Simulation summary

r²SCAN predicts that InPdRh$_{2}$B (P4/mmm) has a reflectance at a wavelength of 450 nm of 58 %, a reflectance at a wavelength of 550 nm of 53 %, a reflectance at a wavelength of 633 nm of 56 % and a reflectance at a wavelength of 650 nm of 57 %. LDA gives ZnPtNbLi (F$\bar{4}$3m) a C$_{44}$ of 128.7 GPa, an isotropic Poisson ratio (VRH) of 0.305, a polycrystalline longitudinal sound velocity of 5.103 km/s, a polycrystalline shear wave velocity of 2.701 km/s and a Debye temperature from elastic constants of 374.0 K. HSE06 predicts that AuNiRb$_{2}$O$_{4}$ (Cm) has a computed smallest valence-to-conduction band separation at the same k-point of 2.70 eV and a computed E$_{g}$ (with SOC) of 2.65 eV. r2SCAN+rVV10 predicts that orthorhombic Ni$_{2}$Ge (101) deposited on cubic PbSe (111) (remark: this method failed a lab check: work of separation) has a work of separation of 1.04 J m⁻². r²SCAN gives ZrTiAuIn (P4mm) an imaginary part of the interband dielectric function at 3 eV of 14 and an imaginary part of the interband dielectric function at 5 eV of 13. r²SCAN predicts that Ru$_{4}$CrTi$_{5}$ (P4/mmm) has a worst-axis resistivity scaling figure of merit ρ$_{0}$ × λ of 28.1 ×10⁻¹⁶ Ω m² and a spin polarization P of the electric current of 11 %. r²SCAN gives La2NiAu2 (C2/m) an imaginary part of the interband dielectric function at 0.5 eV of 77, an imaginary part of the interband dielectric function at 0.75 eV of 51, an imaginary part of the interband dielectric function at 1 eV of 37, an imaginary part of the interband dielectric function at 1.25 eV of 27, an imaginary part of the interband dielectric function at 1.5 eV of 21 and an imaginary part of the interband dielectric function at 2 eV of 16. r2SCAN+U+rVV10 predicts that CrRe2O8 (C2/m) has an E_above_hull of 70 meV atom⁻¹, a density of 6.23 g/cm^3 and a SOC-corrected formation energy of -1.817 eV per atom.